NaPdF6 [R-3] was studied in HSE, where its theoretical least direct gap equals 1.46 eV.

HgI<sub>6</sub>MgU [No. 149] was studied in HSE, where its theoretical least direct gap equals 1.44 eV.

RbCeF5 [C2/c] was studied in HSE, where its theoretical least direct gap equals 4.74 eV, its theoretical band gap with spin-orbit coupling equals 4.61 eV and its theoretical least direct gap with spin-orbit coupling equals 4.62 eV.

Within HSE, AlSiPo [R-3m] is found to have a theoretical least direct gap of 1.39 eV, a theoretical band gap with spin-orbit coupling of 1.00 eV and a theoretical least direct gap with spin-orbit coupling of 1.06 eV.

Ba<sub>2</sub>O<sub>18</sub>Ru<sub>7</sub> [No. 2] was studied in HSE, where its theoretical least direct gap equals 1.19 eV.

Within HSE, CuK<sub>3</sub>O<sub>3</sub> [No. 2] is found to have a theoretical least direct gap of 2.73 eV and a theoretical band gap with spin-orbit coupling of 2.68 eV.

Cu<sub>3</sub>Na<sub>2</sub>P<sub>2</sub>Rb [No. 166] was studied in r²SCAN, where its theoretical least direct gap equals 0.70 eV.

Within HSE, Fr4SnTe4 [I-42m] is found to have a theoretical least direct gap of 2.33 eV.

Within HSE, MnO<sub>8</sub>P<sub>2</sub>V [No. 1] is found to have a theoretical least direct gap of 1.85 eV.

Within HSE, Ba<sub>2</sub>F<sub>2</sub>O<sub>2</sub> [No. 12] is found to have a theoretical least direct gap of 4.90 eV and a theoretical band gap with spin-orbit coupling of 4.89 eV.

Cu<sub>3</sub>F<sub>12</sub>NpRb<sub>2</sub> [No. 5] was studied in r2SCAN+rVV10, where its theoretical least direct gap equals 0.85 eV.

CrVSiO5 [C2/c] was studied in HSE, where its theoretical least direct gap equals 3.42 eV.